compound & symmetry & system & theory & remark & result \\
\hline
Ir$_5$Ta$_4$Sb$_5$ & I$\bar{4}$ & n-type carriers & HSE06+SOC & - & Seebeck coefficient at 900 K (doping 1e+18 per cm³) -656 μV/K; Seebeck coefficient at 900 K (doping 1e+19 per cm³) -459 μV/K; Seebeck coefficient at 900 K (doping 1e+20 per cm³) -264 μV/K; Seebeck coefficient at 900 K (doping 1e+21 per cm³) -89 μV/K \\
V$_2$Ba$_3$Se$_8$ & R$\bar{3}$m & p-type transport & r2SCAN+SOC & The undoped crystal's own electrons and holes change the coefficient by 10 μV/K or more up to 10¹⁸ per cm³ at 900 K, and the second set's often at heavier doping and lower temperature too. Those values hang on the gap, and on giving electrons and holes the same relaxation time. r2SCAN usually makes a gap too narrow. HSE06 gives these bands a gap of 1.50 eV & Seebeck coefficient at 900 K (doping 1e+18 per cm³) 512 μV/K; Seebeck coefficient at 900 K (doping 1e+19 per cm³) 441 μV/K; Seebeck coefficient at 900 K (doping 1e+20 per cm³) 256 μV/K; Seebeck coefficient at 900 K (doping 1e+21 per cm³) 121 μV/K \\
WMg$_2$O$_5$ & Cmcm & p-type transport & HSE06+SOC & - & Seebeck coefficient at 900 K (doping 1e+18 per cm³) 759 μV/K; Seebeck coefficient at 900 K (doping 1e+19 per cm³) 561 μV/K; Seebeck coefficient at 900 K (doping 1e+20 per cm³) 364 μV/K; Seebeck coefficient at 900 K (doping 1e+21 per cm³) 182 μV/K \\
AgMg2AlSe4 & I-42m & electrons & r2SCAN+SOC & - & Seebeck coefficient at 900 K (doping 1e+18 per cm³) -431 μV/K; Seebeck coefficient at 900 K (doping 1e+19 per cm³) -239 μV/K; Seebeck coefficient at 900 K (doping 1e+20 per cm³) -88 μV/K \\